{"formula": "AuCu I", "xc": "EAM (force field)", "remark": "doubtful: it relaxed to a cell whose proportions differ from the given one's by over 8%", "unit cell volume [Å³]": 28.22, "number of formula units Z": 1}
{"formula": "CsAgHfSe₃", "sg": "P2₁/m", "xc": "r2SCAN+rVV10", "unit cell volume [Å³]": 337.1, "number of formula units Z": 2, "volume per atom [Å³]": 28.09}
{"formula": "GeSiC₂", "sg": "P3m1", "xc": "r2SCAN", "unit cell volume [Å³]": 89.57, "number of formula units Z": 2}
{"formula": "Co₂NiGa", "sg": "P4/mmm", "xc": "HSEsol", "unit cell volume [Å³]": 46.40, "number of formula units Z": 1}
{"formula": "KAgSiF6", "sg": "F-43m", "xc": "PBE", "unit cell volume (36 atoms) [Å³]": 587.8}
{"formula": "ordered Sn₀.₅Ge₁.₅O₃", "sg": "R3", "xc": "rev-vdW-DF2", "unit cell volume (hexagonal axes, 30 atoms) [Å³]": 439.9}
{"formula": "Re3P", "sg": "I-4", "xc": "PBEsol", "unit cell volume (Z = 8) [Å³]": 437.4, "volume per atom [Å³]": 13.67}
{"formula": "MgGe₂As₂S₂", "sg": "P-3m1", "xc": "r2SCAN+rVV10", "unit cell volume [Å³]": 156.7, "number of formula units Z": 1, "volume per atom [Å³]": 22.39}
{"formula": "BiInS3", "sg": "Cmc21", "xc": "HSE06+D3(BJ)", "unit cell volume [Å³]": 512.6, "number of formula units Z": 4, "volume per atom [Å³]": 25.63}
{"formula": "NbCoGe", "sg": "P4/nmm", "xc": "BEEF-vdW", "unit cell volume [Å³]": 86.66, "number of formula units Z": 2, "volume per atom [Å³]": 14.44}
{"formula": "Pb2CdSSe2", "sg": "C2", "xc": "PBEsol", "remark": "doubtful: it relaxed to a cell whose proportions differ from the given one's by over 8%", "unit cell volume [Å³]": 305.3, "number of atoms in the cell": 12, "volume per atom [Å³]": 25.45}
{"formula": "Na₃(BF₄)F₂", "sg": "I-4", "xc": "r2SCAN+rVV10", "unit cell volume (Z = 2) [Å³]": 239.0}
{"formula": "ZrCu₂P₂", "sg": "P-3m1", "xc": "r2SCAN+rVV10", "unit cell volume [Å³]": 76.35, "number of formula units Z": 1}
{"formula": "B3N2P", "sg": "Imm2", "xc": "PET-MAD-S 1.6 (machine-learned potential)", "unit cell volume [Å³]": 92.63, "number of atoms in the cell": 12}
{"formula": "In2Ga2NSb3", "sg": "R3m", "xc": "MACE-MPA-0 (machine-learned potential)", "unit cell volume (hexagonal axes) [Å³]": 663.8, "number of atoms in the cell": 24}
{"formula": "NbV₂SiC₄", "sg": "P3m1", "xc": "PBEsol", "unit cell volume [Å³]": 92.71, "number of atoms in the cell": 8, "volume per atom [Å³]": 11.59}
{"formula": "Si₅C", "sg": "P3m1", "xc": "HSE06", "unit cell volume [Å³]": 99.98, "number of formula units Z": 1}
{"formula": "ordered Sn₀.₅Si₁.₅GeC", "sg": "Amm2", "xc": "PBEsol", "unit cell volume [Å³]": 260.6, "number of atoms in the cell": 16}
{"formula": "Hf3SiNb2N6", "sg": "P-3m1", "xc": "r2SCAN", "unit cell volume (Z = 1) [Å³]": 129.0}
{"formula": "HfSnSe₃Te", "sg": "P3m1", "xc": "PBE+D3(BJ)", "unit cell volume [Å³]": 156.7, "number of formula units Z": 1, "volume per atom [Å³]": 26.11}
{"formula": "Pb₈Sn₇RuTe₁₆", "sg": "Cm", "xc": "r2SCAN+rVV10", "unit cell volume [Å³]": 2081, "number of formula units Z": 2, "volume per atom [Å³]": 32.52}
{"formula": "Co₃PbSn₅", "sg": "C2/m", "xc": "r2SCAN", "unit cell volume [Å³]": 790.9, "number of formula units Z": 4}
{"formula": "PaAsTe", "sg": "P4/nmm", "xc": "r2SCAN+D4", "unit cell volume [Å³]": 154.0, "number of atoms in the cell": 6}
{"formula": "BeGeB₂N₄", "sg": "I-4", "xc": "r2SCAN", "unit cell volume [Å³]": 118.1, "number of formula units Z": 2}